1. monoclinic Sr2Ni5B4 (space group C2/m): DFT (r2SCAN) formation energy -0.28 eV/atom
2. Ti4GeN3 (space group P63/mmc): MACE-MPA-0 (machine-learned potential) formation energy -1.52 eV/atom